Simulation summary

## tetragonal FePd5P (P4/mmm)
r2SCAN results
net moment per formula unit: 0.00 μB

## cubic MoRuNiAl (F-43m)
r²SCAN+SOC results
remark: another spin order may be lower
magnetic moment per formula unit: 1.28 μB

## tetragonal CuTa2O6 (copper(II) tantalate) (P4_2/mnm)
PBEsol+SOC results
remark: other calculations of this phase find no net moment
total magnetic moment per formula unit: 1.00 μ_B

## hexagonal BaPtO3 (barium platinate) (P6_3/mmc)
r2SCAN results
magnetic moment per formula unit: 0.00 μB

## Ti4Cu8Al3Sb (Pm-3m)
r2SCAN results
net magnetic moment: 0.00 μB per formula unit

## hexagonal FeAs (iron monoarsenide) (P6_3/mmc)
rSCAN results
remark: other calculations of this phase find no net moment
total spin moment: 1.60 μB per formula unit

## n = 3 Ruddlesden–Popper Sr4Ti3O10
r²SCAN+U+rVV10 results
net magnetic moment: 0.00 μB per formula unit

## VCu5 (P2/m)
LAK results
remark: another spin order may be lower
total spin moment: 2.61 μB/formula unit

## tetragonal RhZn8Si7Sb16 (I-4)
PBEsol results
magnetic moment: 0.00 μB/formula unit

## cubic CoPt7 (Fm-3m)
LDA results
remark: doubtful
net magnetic moment: 3.55 μB/formula unit

## monoclinic KInIBr3 (Cc)
r²SCAN+rVV10 results
net magnetic moment: 0.00 μB/formula unit

## CsKAl2O4 (Pca21)
r2SCAN results
magnetic moment per formula unit: 0.00 μB